crystal  symmetry  functional  remark  result
P4/nmm WO3(001) on I-4 ZnGa2S4(100)  -  r2SCAN+rVV10 with HSE06 band edges  -  band offset VBM(WO3) − VBM(ZnGa2S4) -0.90 eV; band offset CBM(WO3) − CBM(ZnGa2S4) -2.80 eV
Rb2(O2)(OH)  #69  HSE06  -  computed minimum direct energy gap 2.72 eV
non-crystalline La21.8Hf15.2O63  -  r2SCAN+rVV10  a learned potential made the glass; this method failed its lab check; its conductivities tend to be low  thermal conductivity at 600 K from Allen-Feldman theory 0.840 W/m-K
YMgPtZn  #216  r²SCAN  -  C11 122 GPa; C12 76.7 GPa; C44 32.7 GPa